Simulation summary

r2SCAN+rVV10 gives SrY2Se3 (space group P-3m1) a NN Y–Se separation of 2.85 angstrom and a NN Sr–Se separation of 3.05 angstrom.
r2SCAN predicts that AgGa2Al3 (space group C2/m) has a NN Ga–Al separation of 2.75 angstrom and a NN Ag–Al separation of 2.79 angstrom.
r2SCAN+rVV10 predicts that C14H19N3O3 (space group P21) has a NN H–N separation of 1.02 angstrom, a NN C–H separation of 1.08 angstrom, a NN C–O separation of 1.24 angstrom and a shortest C–C distance of 1.39 angstrom.
r2SCAN predicts that Hf2MnSi2 (space group P4/mbm) has a shortest Si–Si distance of 2.38 angstrom, a NN Mn–Si separation of 2.55 angstrom and a NN Hf–Si separation of 2.65 angstrom.